Simulation summary

Si3ThTi (No. 194) was studied in DFT-r2SCAN, where its resistivity times mean free path along worst axis equals 25.5 ×10⁻¹⁶ Ω m².

Ir6Mg5Ti (No. 71) was studied in DFT-r2SCAN, where its mean interband ε2 from 800 to 2500 nm equals 31.